Calculated properties

DFT-PBEsol gives Th3Pb2 (P4/mbm) a volume of the conventional unit cell of 304.8 Å³, a number of atoms in the cell of 10 and a volume per atom of 30.48 Å³.

DFT (LDA) gives InGa4P4Sb (R3m) a volume of the conventional unit cell (hexagonal axes) of 663.7 Å³, a number of atoms in the cell of 30 and a volume per atom of 22.12 Å³.

DFT-r2SCAN predicts that LiSiB (F-43m) has a volume of the conventional unit cell (Z = 4) of 124.4 Å³ and a volume per atom of 10.37 Å³.

PET-MAD-S 1.6 (machine-learned potential) gives LaAu3Al2 (P6/mmm) a volume of the conventional unit cell of 119.8 Å³ and a number of atoms in the cell of 6.

DFT-r2SCAN predicts that Fe2CoGe (P4/mmm) has a volume of the conventional unit cell (Z = 1) of 48.95 Å³ and a volume per atom of 12.24 Å³.

PET-OMat-S (machine-learned potential) gives GaB4P5 (Cm) a volume of the conventional unit cell of 265.0 Å³, a number of formula units Z of 2 and a volume per atom of 13.25 Å³.

DFT-PBEsol predicts that ScBC (P63/mmc) has a volume of the conventional unit cell (6 atoms) of 52.32 Å³.

vdW-DF gives SnTiBr6 (C2/m) a volume of the conventional unit cell of 554.3 Å³, a number of atoms in the cell of 16 and a volume per atom of 34.64 Å³.